First-principles data

r²SCAN predicts that Ga2MoO4(SeO3)2 in Pnma has an energy above the ground-state hull of 0.0 meV per atom, a cohesive energy of 4.55 eV atom⁻¹ and a ρ_calc of 4.60 g/cm3. r²SCAN predicts that Au4GaGe3Sr2 in P-4m2, No. 115 has a L* of 78, a CIELAB a* (+ red, − green) of 0.00, a CIELAB yellow-blue coordinate b* of 4 and a chroma C* of 4.